First-principles data

r²SCAN+rVV10 run on orthorhombic SbAsS₃ (Pnma) finished: conventional cell volume (20 atoms) = 473.2 Å³
revTPSS run on tetragonal HgZr₂Mg₂ (I4/mmm) finished: conventional cell volume (Z = 2) = 215.4 Å³
r²SCAN+SOC run on orthorhombic InTi₂B₂ (Cmmm) finished: conventional cell volume (Z = 2) = 126.2 Å³, volume per atom = 12.62 Å³
r²SCAN+rVV10 run on hexagonal ordered Ta₀.₅Nb₀.₅Se₂ (P6̄m2) finished: conventional cell volume = 133.7 Å³, number of atoms in the cell = 6